Crystal; Space group; Case; Functional; Remark; Thermopower at 900 K for a doping level of 1e+18 cm⁻³ [uV/K]; Thermopower at 900 K for a doping level of 1e+19 cm⁻³ [uV/K]; Thermopower at 900 K for a doping level of 1e+20 cm⁻³ [uV/K]; Thermopower at 900 K for a doping level of 1e+21 cm⁻³ [uV/K]
monoclinic SiTeS; P2₁/c; mobile holes (h⁺); r²SCAN + spin-orbit coupling; -; 803; 604; 406; 210
monoclinic MgH₄C₄O₆; C2/c; mobile holes (h⁺); HSE06 + spin-orbit coupling; The holes are so heavy that they may hop rather than move in bands, which the calculation assumes; 800; 602; 403; 201
C3H12NNaO8P2; P-1; holes; r²SCAN + spin-orbit coupling; The holes are so heavy that they may hop rather than move in bands, which the calculation assumes; 736; 537; 338; 126
NaNbO2; P63/mmc; holes; HSE06 + spin-orbit coupling; -; 603; 405; 216; 84